DFT results

Formula; Method; Result
Fm-3m YH2(110) on P4/nmm WO3(001); r2SCAN+rVV10; "smallest cross-interface atomic separation 2.19 Å; dipole potential step across the interface -4.34 eV"
FeAl₃Si₂(001) [Pbcn] on LaCuOS(001) [P4/nmm], coincidence cell 2; r2SCAN+rVV10; smallest cross-interface atomic separation 2.24 Å
ZrGe₂(021) [Cmcm] on Sb₂Te₃(0001) [R3̄m]; r2SCAN+rVV10; "smallest cross-interface atomic separation 2.86 Å; dipole potential step across the interface 0.286 eV"
V₃B₂(201) [P4/mbm] on AgInS₂(110) [I4̄2d]; r2SCAN+rVV10; "smallest cross-interface atomic separation 2.22 Å; dipole potential step across the interface -0.562 eV"
P-43m Cu3NbS4(100) on Fd-3m Si(100); r2SCAN+rVV10; smallest cross-interface atomic separation 2.32 Å
NbRu(111) [P4/mmm] on InGaAs₂(001) [P4̄m2] [zincblende (100)]; r2SCAN+rVV10; "smallest cross-interface atomic separation 2.43 Å; dipole potential step across the interface 0.37 eV"
Ir₃Si₄(100) [Pnma] on Ta₂O₅(100) [C2/c]; r2SCAN+rVV10; "smallest cross-interface atomic separation 1.69 Å; dipole potential step across the interface 0.00 eV"
Au(100) [Fm3̄m] on KMgH₃(100) [Pm3̄m]; r2SCAN+rVV10; smallest cross-interface atomic separation 1.72 Å